Calculated properties

Calculations on WV2SnO8 (space group Cmmm) with r2SCAN+U yield an energy above the hull (EAH) of 63 meV atom⁻¹ and a density of 6.66 g cm⁻³.
With r2SCAN meta-GGA, we obtain for Zn2RbSbH2 (space group Cmcm) an energy above the hull (EAH) of 34 meV atom⁻¹, a cohesive energy (E_coh) of 2.04 eV per atom, a density of 4.08 g cm⁻³ and an E_form (SOC) of -0.221 eV per atom.
With r2SCAN+rVV10, we obtain for Sr4SiAs4 (space group P42/nmc) an energy above the hull (EAH) of 31 meV atom⁻¹, a cohesive energy (E_coh) of 3.96 eV per atom and a density of 4.39 g cm⁻³.
Calculations on BaSr4U3O14 (space group Cmce) with r2SCAN meta-GGA yield an energy above the hull (EAH) of 0.0 meV atom⁻¹, a cohesive energy (E_coh) of 6.39 eV per atom, a density of 6.63 g cm⁻³ and an E_form (SOC) of -3.455 eV per atom.
With r2SCAN meta-GGA, we obtain for GaMgAs (space group C2) an energy above the hull (EAH) of 117 meV atom⁻¹, a cohesive energy (E_coh) of 2.90 eV per atom and a density of 4.18 g cm⁻³.
With r2SCAN meta-GGA, we obtain for rubidium hydrogen selenate (RbHSeO4) (space group P212121) an energy above the hull (EAH) of 0.0 meV atom⁻¹, a cohesive energy (E_coh) of 3.62 eV per atom and a density of 3.40 g cm⁻³. Experiment gives RbHSeO4 (III, triclinic, P1) a density of 3.38 g/cm³ (298 K, X-ray).
Calculations on Gd3Si2S8Cl (space group C2/c) with r2SCAN meta-GGA yield an energy above the hull (EAH) of 11 meV atom⁻¹, a cohesive energy (E_coh) of 5.02 eV per atom and a density of 4.35 g cm⁻³.
Calculations on Bi2BeFr4 (space group R-3m) with r2SCAN+rVV10 yield an energy above the hull (EAH) of 37 meV atom⁻¹, a density of 5.86 g cm⁻³ and an E_form (SOC) of -0.375 eV per atom.
Calculations on IrLa4Ca (space group P21/m) with r2SCAN meta-GGA yield an energy above the hull (EAH) of 68 meV atom⁻¹, a cohesive energy (E_coh) of 4.44 eV per atom, a density of 5.96 g cm⁻³ and an E_form (SOC) of -0.282 eV per atom.
With r2SCAN+rVV10, we obtain for GaCuP2Cl4 (space group Ccce) an energy above the hull (EAH) of 9 meV atom⁻¹, a cohesive energy (E_coh) of 3.32 eV per atom and a density of 2.88 g cm⁻³.
Calculations on yttrium monoxide (YO) (space group Pmmn) with r2SCAN meta-GGA yield an energy above the hull (EAH) of 97 meV atom⁻¹, a cohesive energy (E_coh) of 6.61 eV per atom and a density of 4.66 g cm⁻³.
Calculations on Cs3Rb2InI6 (space group C2/m) with r2SCAN+rVV10 yield an energy above the hull (EAH) of 40 meV atom⁻¹, a cohesive energy (E_coh) of 2.80 eV per atom, a density of 3.92 g cm⁻³ and an E_form (SOC) of -1.505 eV per atom.
Calculations on OsAgNaCl6 (space group P-31c) with r2SCAN meta-GGA yield an energy above the hull (EAH) of 24 meV atom⁻¹, a cohesive energy (E_coh) of 3.15 eV per atom, a density of 4.16 g cm⁻³ and an E_form (SOC) of -0.954 eV per atom.
With r2SCAN+rVV10, we obtain for SrK3Cs3I8 (space group R-3m) an energy above the hull (EAH) of 33 meV atom⁻¹, a cohesive energy (E_coh) of 3.01 eV per atom, a density of 3.47 g cm⁻³ and an E_form (SOC) of -1.747 eV per atom.
Calculations on Cs3ZnF5 (space group I4/mcm) with r2SCAN meta-GGA yield an energy above the hull (EAH) of 16 meV atom⁻¹, a cohesive energy (E_coh) of 3.71 eV per atom and a density of 4.64 g cm⁻³.
With r2SCAN meta-GGA, we obtain for NpNaO3 (space group Cc) an energy above the hull (EAH) of 51 meV atom⁻¹, a cohesive energy (E_coh) of 5.72 eV per atom, a density of 7.15 g cm⁻³ and an E_form (SOC) of -2.961 eV per atom.